Computed values

r2SCAN meta-GGA gives MgCoP (space group Pnma) an energy above hull of 53 meV/atom, a cohesive energy of 3.84 eV/atom, a states at Fermi level of 0.42 per eV per atom, an unenhanced Sommerfeld coefficient of 2.97 mJ/(mol K²) and a density of 4.87 g/cm³.

r2SCAN meta-GGA gives LaSc2Zn9 (space group R-3m) an energy above hull of 10 meV/atom, a cohesive energy of 2.47 eV/atom, a states at Fermi level of 0.62 per eV per atom, an unenhanced Sommerfeld coefficient of 17.5 mJ/(mol K²) and a density of 6.58 g/cm³.

r2SCAN meta-GGA predicts that Sc2ZrSnN (space group P4/mmm) has an energy above hull of 92 meV/atom, a cohesive energy of 5.52 eV/atom, a states at Fermi level of 0.83 per eV per atom, an unenhanced Sommerfeld coefficient of 9.80 mJ/(mol K²), a density of 5.86 g/cm³ and a formation energy with spin-orbit coupling of -1.163 eV/atom.

r2SCAN meta-GGA gives YbAgSn (space group P-6m2) an energy above hull of 0.0 meV/atom, a cohesive energy of 3.30 eV/atom, a states at Fermi level of 0.82 per eV per atom, an unenhanced Sommerfeld coefficient of 5.79 mJ/(mol K²), a density of 9.30 g/cm³ and a formation energy with spin-orbit coupling of -0.584 eV/atom.

r2SCAN meta-GGA predicts that Zr4C2Sb (space group Cmcm) has an energy above hull of 68 meV/atom, a cohesive energy of 6.65 eV/atom, a states at Fermi level of 0.29 per eV per atom, an unenhanced Sommerfeld coefficient of 4.83 mJ/(mol K²), a density of 7.00 g/cm³ and a formation energy with spin-orbit coupling of -0.863 eV/atom.

r2SCAN meta-GGA gives Ti2Si3 (space group Fmmm) an energy above hull of 98 meV/atom, a cohesive energy of 5.22 eV/atom, a states at Fermi level of 0.21 per eV per atom, an unenhanced Sommerfeld coefficient of 2.50 mJ/(mol K²) and a density of 4.08 g/cm³.

r2SCAN meta-GGA gives Y3CoGe2 (space group Pnma) an energy above hull of 49 meV/atom, a cohesive energy of 4.91 eV/atom, a states at Fermi level of 0.45 per eV per atom, an unenhanced Sommerfeld coefficient of 6.36 mJ/(mol K²) and a density of 5.85 g/cm³.

r²SCAN+rVV10 gives Ba12PdPt5 (space group C2/m) an energy above hull of 1 meV/atom, a cohesive energy of 4.06 eV/atom, a states at Fermi level of 0.47 per eV per atom, an unenhanced Sommerfeld coefficient of 20.0 mJ/(mol K²), a density of 5.66 g/cm³ and a formation energy with spin-orbit coupling of -0.584 eV/atom.

r2SCAN meta-GGA predicts that CaNiGe3 (space group I4mm) has an energy above hull of 15 meV/atom, a cohesive energy of 4.12 eV/atom, a states at Fermi level of 0.31 per eV per atom, an unenhanced Sommerfeld coefficient of 3.65 mJ/(mol K²) and a density of 5.83 g/cm³.

r2SCAN meta-GGA gives Pd5In (space group C2/m) an energy above hull of 4 meV/atom, a cohesive energy of 4.16 eV/atom, a states at Fermi level of 0.69 per eV per atom, an unenhanced Sommerfeld coefficient of 9.78 mJ/(mol K²) and a density of 11.48 g/cm³.

r²SCAN+rVV10 predicts that Zr3VSe8 (space group C2/m) has an energy above hull of 67 meV/atom, a cohesive energy of 5.04 eV/atom, a states at Fermi level of 0.20 per eV per atom, an unenhanced Sommerfeld coefficient of 5.8 mJ/(mol K²) and a density of 5.27 g/cm³.

r²SCAN+rVV10 predicts that SrBi2Cu2O4Te2 (space group I4/mmm) has an energy above hull of 77 meV/atom, a cohesive energy of 4.08 eV/atom, a states at Fermi level of 0.33 per eV per atom, an unenhanced Sommerfeld coefficient of 8.6 mJ/(mol K²), a density of 7.35 g/cm³ and a formation energy with spin-orbit coupling of -1.126 eV/atom.

r2SCAN meta-GGA predicts that La6Pd5Pt (space group Immm) has an energy above hull of 83 meV/atom, a cohesive energy of 4.98 eV/atom, a states at Fermi level of 0.78 per eV per atom, an unenhanced Sommerfeld coefficient of 22.0 mJ/(mol K²), a density of 8.76 g/cm³ and a formation energy with spin-orbit coupling of -0.830 eV/atom.

r2SCAN meta-GGA gives LiYbPb (space group P-6m2) an energy above hull of 0.0 meV/atom, a cohesive energy of 2.73 eV/atom, a states at Fermi level of 1.24 per eV per atom, an unenhanced Sommerfeld coefficient of 8.73 mJ/(mol K²), a density of 8.69 g/cm³ and a formation energy with spin-orbit coupling of -0.619 eV/atom.

r2SCAN meta-GGA predicts that Ca3MgNi (space group C2/m) has an energy above hull of 53 meV/atom, a cohesive energy of 2.56 eV/atom, a states at Fermi level of 0.83 per eV per atom, an unenhanced Sommerfeld coefficient of 9.75 mJ/(mol K²) and a density of 2.19 g/cm³.

r2SCAN meta-GGA gives VCoRuIr (space group Pmmm) an energy above hull of 67 meV/atom, a cohesive energy of 5.95 eV/atom, a states at Fermi level of 0.88 per eV per atom, an unenhanced Sommerfeld coefficient of 8.32 mJ/(mol K²), a density of 13.1 g/cm³ and a formation energy with spin-orbit coupling of -0.249 eV/atom.

r2SCAN meta-GGA predicts that ScZr5Al2 (space group Pbam) has an energy above hull of 12 meV/atom, a cohesive energy of 5.25 eV/atom, a states at Fermi level of 0.86 per eV per atom, an unenhanced Sommerfeld coefficient of 16.24 mJ/(mol K²) and a density of 5.50 g/cm³.

r2SCAN meta-GGA gives Ba2Au3Al4Sn (space group P-4m2) an energy above hull of 72 meV/atom, a cohesive energy of 3.79 eV/atom, a states at Fermi level of 0.48 per eV per atom, an unenhanced Sommerfeld coefficient of 11.4 mJ/(mol K²), a density of 7.75 g/cm³ and a formation energy with spin-orbit coupling of -0.611 eV/atom.

r2SCAN meta-GGA predicts that Ca2Pd2Ag (space group Immm) has an energy above hull of 0.0 meV/atom, a cohesive energy of 3.66 eV/atom, a states at Fermi level of 0.30 per eV per atom, an unenhanced Sommerfeld coefficient of 3.55 mJ/(mol K²) and a density of 6.11 g/cm³.

r2SCAN meta-GGA gives MgNb3Co8 (space group P3m1) an energy above hull of 18 meV/atom, a cohesive energy of 4.95 eV/atom, a states at Fermi level of 0.98 per eV per atom, an unenhanced Sommerfeld coefficient of 27.7 mJ/(mol K²) and a density of 8.24 g/cm³.

r2SCAN meta-GGA gives Mn2Pd4SnSb (space group R-3m) an energy above hull of 29 meV/atom, a cohesive energy of 4.07 eV/atom, a states at Fermi level of 0.40 per eV per atom, an unenhanced Sommerfeld coefficient of 7.52 mJ/(mol K²), a density of 9.77 g/cm³ and a formation energy with spin-orbit coupling of -0.478 eV/atom.

r2SCAN meta-GGA predicts that LaYNiRh (space group Amm2) has an energy above hull of 41 meV/atom, a cohesive energy of 5.09 eV/atom, a states at Fermi level of 0.58 per eV per atom, an unenhanced Sommerfeld coefficient of 5.52 mJ/(mol K²) and a density of 7.40 g/cm³.

r2SCAN meta-GGA gives Ti2ReOs (space group Fm-3m) an energy above hull of 22 meV/atom, a cohesive energy of 6.88 eV/atom, a states at Fermi level of 0.68 per eV per atom, an unenhanced Sommerfeld coefficient of 6.36 mJ/(mol K²), a density of 13.27 g/cm³ and a formation energy with spin-orbit coupling of -0.611 eV/atom.

r2SCAN meta-GGA gives MgIrPtAl (space group F-43m) an energy above hull of 102 meV/atom, a cohesive energy of 5.40 eV/atom, a states at Fermi level of 0.34 per eV per atom, an unenhanced Sommerfeld coefficient of 3.20 mJ/(mol K²), a density of 12.8 g/cm³ and a formation energy with spin-orbit coupling of -0.845 eV/atom.